MgCu5 (No. 189) / EAM (force field) / unit cell volume (Z = 1) 84.88 Å³
Hf4RuCo (No. 97) / PBEsol / unit cell volume 219.6 Å³ / number of formula units Z 2